Calculated properties

| Crystal | Symmetry | Functional | Bulk modulus [GPa] |
|---|---|---|---|
| K2ThMo3O12 | C2/c | DFT-r2SCAN | 39 |
| SrGaAl | P-6m2 | DFT-r2SCAN | 46 |
| Ti3PbC2 | P63/mmc | DFT-r2SCAN | 157 |
| Y4AuGa12 | Im-3m | DFT-r2SCAN | 84 |
| Er2Fe12P7 | Pm | DFT-r2SCAN | 122 |
| MgZr2Rh2 | P4/mbm | DFT-r2SCAN | 136 |
| HfIr4Zn2Ga | P4/mmm | DFT-r2SCAN | 237 |
| Ag3Au2Zn | Cmmm | DFT-r2SCAN | 120 |